Simulation summary

Calculations on Ta3Nb2Ir15 in R-3m, No. 166 with r²SCAN yield a volume of the unit cell (hexagonal axes) of 888.6 Å³, a number of formula units Z of 3 and a volume per atom of 14.81 Å³.
Calculations on Nb8Si in I4/mmm with r²SCAN yield a volume of the unit cell (Z = 2) of 314.8 Å³.
Calculations on cubic perovskite CsCaF3 with LDA yield a volume of the unit cell (5 atoms) of 85.38 Å³.
With r²SCAN, we obtain for Sr2Sb2O5 in C2/m, No. 12 a volume of the unit cell (18 atoms) of 323.9 Å³ and a volume per atom of 17.99 Å³.